Calculated properties

Formula	Space group	Case	Theory	Result
Rb2CaYbSb2	P-4m2, #115	-	r2SCAN+rVV10	formation energy relative to the convex hull 2 meV/atom; cohesive energy 2.91 eV per atom; density 4.36 g/cm³; DFT+SOC formation energy -0.942 eV per atom
FrBCl4	Pmn21, #31	-	r2SCAN + SOC	r2SCAN-calculated gap including spin-orbit effects 6.09 eV
Hf2N2S	Immm, #71	-	r2SCAN	m_e* 0.57 mₑ
C18H14O	P-1	-	r2SCAN+rVV10	formation energy relative to the convex hull 183 meV/atom; cohesive energy 5.31 eV per atom; density 1.33 g/cm³
Ba2Te3	P-1, #2	electron transport	HSE06 + SOC	thermoelectric power at 300 K and a carrier density of 1e+18 cm⁻³ -498 uV/K; thermoelectric power at 300 K and a carrier density of 1e+19 cm⁻³ -302 uV/K; thermoelectric power at 300 K and a carrier density of 1e+20 cm⁻³ -125 uV/K; thermoelectric power at 300 K and a carrier density of 1e+21 cm⁻³ -38 uV/K
PaSn4	P4/mmm, #123	-	r2SCAN	density 9.04 g/cm³; cohesive energy 4.06 eV per atom; density of states at the Fermi level 0.694 per eV per atom
ScMg2Ni	I4/mmm	-	r2SCAN	imaginary part of the interband dielectric function at 0.5 eV 124; imaginary part of the interband dielectric function at 0.75 eV 46; imaginary part of the interband dielectric function at 1 eV 18; imaginary part of the interband dielectric function at 1.25 eV 10; imaginary part of the interband dielectric function at 1.5 eV 9.1; imaginary part of the interband dielectric function at 2 eV 12
Cs2RbZrOF5	I4mm	-	HSE06	calculated E_g^dir 6.40 eV; calculated E_g^SOC 6.40 eV
CsLuUS5	Cmcm	-	r2SCAN+rVV10	formation energy relative to the convex hull 0.0 meV/atom; cohesive energy 5.14 eV per atom; density 5.49 g/cm³; DFT+SOC formation energy -1.795 eV per atom
CuMn5S8	F-43m, #216	-	PBEsol+DMFT at 600 K with a fixed double counting	magnetic-ion contribution to the states at the poorer edge of the DMFT gap (0 if there is no gap or a wide band sets it) 0.00 %
LiScIn2Cl6	Fm-3m	-	r2SCAN+rVV10	formation energy relative to the convex hull 5 meV/atom; cohesive energy 3.74 eV per atom; density 3.36 g/cm³
TaRuCoAl	F-43m	-	SOGGA	cell volume per atom 13.6 Å3/atom